At the PET-OMAD-S+D3(BJ) (machine-learned potential) level, TaInTlKSe4 in I222, no. 23 shows a unit cell volume of 439.9 Å³, a number of formula units Z of 2 and a volume per atom of 27.49 Å³.
According to MACE-MPA-0 (machine-learned potential), La3Ni3Ge2 in Cmcm has a unit cell volume (Z = 4) of 710.6 Å³.
At the MS2 level, ScGeSbTe4 in Cccm shows a volume of the conventional unit cell of 837.0 Å³ and a number of formula units Z of 4.
At the DFT-r2SCAN level, Ir2FeRe3 in P-6m2, no. 187 shows a cell volume V (Z = 1) of 84.18 Å³ and a volume per atom of 14.03 Å³.
At the DFT-r2SCAN level, Li2CaZrSe4 in P2/m shows a unit cell volume of 177.3 Å³, a number of formula units Z of 1 and a volume per atom of 22.16 Å³.
According to DFT-PBEsol, TaY3O7 in C222_1, no. 20 has a volume of the conventional unit cell of 576.3 Å³ and a number of atoms in the cell of 44.
According to SCAN+rVV10, PtNb in Amm2, no. 38 has a unit cell volume of 193.7 Å³ and a number of formula units Z of 6.
According to SevenNet-l3i5 (machine-learned potential), Sc2Sr2CAs2 in P-6m2, no. 187 has a unit cell volume of 174.8 Å³ and a number of formula units Z of 1.
According to DFT-PBEsol, GaAlScLaO6 in R3, no. 146 has a conventional cell volume (hexagonal axes) of 323.5 Å³ and a number of formula units Z of 3.
At the r²SCAN+rVV10 level, Y6PTe5 in C2/m, no. 12 shows a unit cell volume (Z = 2) of 673.2 Å³.
According to MACE-MPA-0 (machine-learned potential), Cu2ScCaGe2 in P-3m1, no. 164 has a unit cell volume (6 atoms) of 111.6 Å³.
At the DFT-PBE level, CdAlGaTe4 in I-4 shows a conventional cell volume of 473.8 Å³ and a number of formula units Z of 2.